DFT results

TaNbSe (space group P4/nmm) by the Boltzmann equation for a metal (on r2SCAN's electron-phonon coupling, with PBEsol's spin-orbit correction) → conduction-electron mean free path at 300 K calculated with r2SCAN plus any correction for spin-orbit interaction 3.3 nm, resistivity due to phonon scattering at 300 K, calculated with the r2SCAN functional and any correction for spin-orbit interaction 104.31 micro-ohm cm, r2SCAN resistivity of a square wire of width 8 nm at 300 K, including any spin-orbit correction 111.8 micro-ohm cm, τ_Drude (300 K, r2SCAN, SOC-corrected where applicable) 5.6 fs, resistivity anisotropy ρ_max/ρ_min (r2SCAN, with any spin-orbit correction) 3.51, ρph(300 K) along the best-conducting direction (r2SCAN, SOC-corrected where applicable) 79.44 micro-ohm cm
TaW (space group Fd-3m) by the Boltzmann equation for a metal (on r2SCAN's electron-phonon coupling, with PBEsol's spin-orbit correction) → conduction-electron mean free path at 300 K calculated with r2SCAN plus any correction for spin-orbit interaction 9.6 nm, resistivity due to phonon scattering at 300 K, calculated with the r2SCAN functional and any correction for spin-orbit interaction 7.67 micro-ohm cm, r2SCAN resistivity of a square wire of width 8 nm at 300 K, including any spin-orbit correction 16.4 micro-ohm cm, τ_Drude (300 K, r2SCAN, SOC-corrected where applicable) 10.9 fs, resistivity anisotropy ρ_max/ρ_min (r2SCAN, with any spin-orbit correction) 1.00, ρph(300 K) along the best-conducting direction (r2SCAN, SOC-corrected where applicable) 7.67 micro-ohm cm
Sc4GeS3 (space group I4/mmm) by phonons alone in r2SCAN, at 300 K → conduction-electron mean free path at 300 K calculated with r2SCAN plus any correction for spin-orbit interaction 7.3 nm, resistivity due to phonon scattering at 300 K, calculated with the r2SCAN functional and any correction for spin-orbit interaction 21.86 micro-ohm cm
cubic Ba-Zn compound BaZn13 (space group Fm-3c, No. 226) by phonons alone in r2SCAN, at 300 K → conduction-electron mean free path at 300 K calculated with r2SCAN plus any correction for spin-orbit interaction 15.9 nm, resistivity due to phonon scattering at 300 K, calculated with the r2SCAN functional and any correction for spin-orbit interaction 20.43 micro-ohm cm
rhombohedral Zr3N2 (zirconium nitride) (space group R-3c, No. 167) by phonons alone in r2SCAN, at 300 K → conduction-electron mean free path at 300 K calculated with r2SCAN plus any correction for spin-orbit interaction 5.1 nm, ρph(300 K) 44.72 micro-ohm cm
orthorhombic Sc-In compound ScIn2 (space group Cmmm, No. 65) by phonons alone in r2SCAN, at 300 K → conduction-electron mean free path at 300 K calculated with r2SCAN plus any correction for spin-orbit interaction 10.2 nm, resistivity due to phonon scattering at 300 K, calculated with the r2SCAN functional and any correction for spin-orbit interaction 18.86 micro-ohm cm
In5S7 (space group C2/m) by phonons alone in r2SCAN, at 300 K → conduction-electron mean free path at 300 K calculated with r2SCAN plus any correction for spin-orbit interaction 6.9 nm, resistivity due to phonon scattering at 300 K, calculated with the r2SCAN functional and any correction for spin-orbit interaction 110.16 micro-ohm cm
tetragonal Sc-Al compound ScAl3 (space group I4/mmm, No. 139) by phonons alone in r2SCAN, at 300 K → conduction-electron mean free path at 300 K calculated with r2SCAN plus any correction for spin-orbit interaction 10.7 nm, ρph(300 K) 13.07 micro-ohm cm